- orthorhombic TlPbAlF₆ (Imma): r2SCAN meta-GGA electrons per atom (filled shells, Tl 6s) 1.9, band centre from the valence band top (filled shells, Tl 6s) -2.02 eV, electrons per atom (filled shells, Tl 6p) 0.3, band centre from the valence band top (filled shells, Tl 6p) -3.06 eV, electrons per atom (filled shells, Pb 6s) 1.9, band centre from the valence band top (filled shells, Pb 6s) -4.49 eV
- Bi3FeMo2O12 (C2/c): r²SCAN+U net moment 0.00 μB/atom